| Crystal | Symmetry | Method | Remark | Result |
|---|---|---|---|---|
| a-Ge$_{0.31}$Sb$_{0.27}$Te$_{0.25}$S$_{0.17}$ | - | r²SCAN with HSE06's shift | a learned potential made the glass | real part of the refractive index at 1550 nm 4.690 |
| tetragonal Ti$_{2}$Pt$_{2}$Zn | P4/mbm | DFT (r2SCAN) | - | Ti 3d electron count per atom (filled states) 2.9; band center ε_3d − E$_{F}$ of occupied Ti states -2.40 eV; Pt 5d electron count per atom (filled states) 8.9; band center ε_5d − E$_{F}$ of occupied Pt states -4.30 eV; Zn 3d electron count per atom (filled states) 10; band center ε_3d − E$_{F}$ of occupied Zn states -7.23 eV |
| triclinic C$_{10}$H$_{8}$ClNO | P$\bar{1}$ | hybrid DFT (HSE06) | - | calculated band gap 3.88 eV |
| HfAuIn2 | P4/mmm | DFT (r2SCAN) | - | heat of formation -0.31 eV atom⁻¹ |
| orthorhombic MnB$_{4}$ | Immm | DFT-PBEsol | - | calculated band gap 0.00 eV |
| tetragonal BaLaNiO$_{4}$ | I4mm | r²SCAN+U | - | mean Bader basin volume V$_{Bader}$ of Ba 21.2 Å³; mean Bader basin volume V$_{Bader}$ of La 18.4 Å³; mean Bader basin volume V$_{Bader}$ of Ni 7.7 Å³; mean Bader basin volume V$_{Bader}$ of O 12.5 Å³ |
| trigonal RuCu$_{2}$Al$_{6}$ | P$\bar{3}$m1 | DFT (r2SCAN) | doubtful | D(E) averaged from about 0.2 eV below to about 0.2 eV above E$_{F}$ 0.365 states/eV per atom |
| trigonal Fr$_{2}$LiMnH$_{6}$ | P$\bar{3}$m1 | DFT (r2SCAN) | - | site-averaged Mn spin moment (incl. induced contributions) 2 μ_B |